Simulation summary

| crystal | symmetry | functional | E_vac − E_VBM [eV] |
|---|---|---|---|
| K₄BeAs₂ (0001) surface | R3̄m | r2SCAN+rVV10 | 2.5 |